Calculated properties

compound & symmetry & theory & result \\
\hline
titanium tantalum carbide TiTaC2 & R-3m, no. 166 & DFT (r2SCAN) & conventional cell volume (hexagonal axes) 127.8 Å³; number of atoms in the cell 12 \\
Nb6CN2 & P-31m & optB88-vdW & cell volume V (9 atoms) 125.5 Å³ \\
La-Mg-Cu compound LaMg7Cu5 & Imm2, no. 44 & DFT (r2SCAN) & cell volume V 469.0 Å³; number of atoms in the cell 26 \\
lanthanum yttrium hafnium nitride La3Y2Hf5N10 & R-3m, no. 166 & DFT (r2SCAN) & conventional cell volume (hexagonal axes, Z = 3) 825.0 Å³ \\
Nb4Rh3B6 & Cc & DFT (r2SCAN) & conventional cell volume 578.8 Å³; number of formula units Z 4 \\
arsenopyrite-type FeAsTe & - & DFT (PBEsol) & cell volume 208.4 Å³; number of atoms in the cell 12 \\
cesium sodium lithium antimonide CsNaLiSb & P21/m, no. 11 & r2SCAN+rVV10 & conventional cell volume 273.8 Å³; number of atoms in the cell 8 \\
SnSi2Ge3 & I-4m2, no. 119 & DFT (LDA) & unit cell volume 275.7 Å³; number of atoms in the cell 12 \\